DFT results

compound, space group, functional, result
TlNbH2Cl8, P-1, r2SCAN+rVV10, electron mass (at 16° from the normal to the ac plane) 1.8 m_e; electron mass (at 16° from a) 3.5 m_e; electron mass (at 2° from the normal to the ab plane) 13 m_e
Ag2TaNbO6, P21212, DFT (r2SCAN), electron mass (along b) 0.37 m_e; electron mass (along a) 0.75 m_e; electron mass (along c) 0.88 m_e
SrCoRuO5, C2/c, r2SCAN+U, electron mass (along c) 0.64 m_e; electron mass (normal to the bc plane) 2.1 m_e; electron mass (along b) 4.6 m_e
KLa2TaO6, C2/m, DFT (r2SCAN), electron mass (along b) 1.2 m_e; electron mass (at 4° from the normal to the bc plane) 3.8 m_e; electron mass (at 4° from c) 12 m_e
C23H18Ag2N12, P1, r2SCAN+rVV10, electron mass (at 12° from c) 44 m_e
Ag2HgSnSeS3, Cm, r2SCAN+rVV10, electron mass (along b) 0.068 m_e; electron mass (at 6° from a) 0.074 m_e; electron mass (at 6° from the normal to the ab plane) 0.10 m_e
Li2Cu3(SeO3)2(SeO4)2, C2/c, DFT (r2SCAN), electron mass (at 3° from the normal to the bc plane) 18 m_e; electron mass (along b) 24 m_e
barium tetrafluoroborate, C2/m, DFT (r2SCAN), electron mass (at 6° from c) 0.63 m_e; electron mass (along b) 1.4 m_e; electron mass (at 6° from the normal to the bc plane) 1.5 m_e
AuCrO4, P21/m, r2SCAN+U, electron mass (along b) 0.21 m_e; electron mass (at 5° from a) 24 m_e
Cs3Sn2Br5Cl2, I4/mmm, r2SCAN+rVV10, electron mass (in the ab plane) 0.17 m_e; electron mass (along c) 11 m_e
Li2CoF4, C2/m, r2SCAN+U, electron mass (along b) 17 m_e
NaEuAs2O7, C2, DFT (r2SCAN), electron mass (at 24° from [101]) 9.2 m_e; electron mass (along b) 11 m_e
Ba2Ag2NiO2Se2, I4/mmm, DFT (r2SCAN), electron mass (in the ab plane) 1.9 m_e; electron mass (along c) 0.49 m_e
FrAuCl4, C2/c, r2SCAN+rVV10, electron mass (along a) 1.0 m_e; electron mass (along b) 3.9 m_e; electron mass (normal to the ab plane) 27 m_e
chalcopyrite BeSnP2, -, DFT (r2SCAN), electron mass (in the ab plane) 0.25 m_e; electron mass (along c) 1.9 m_e
NaMn(SO4)2, C2/m, r2SCAN+U, electron mass (along a) 7.2 m_e; electron mass (along b) 14 m_e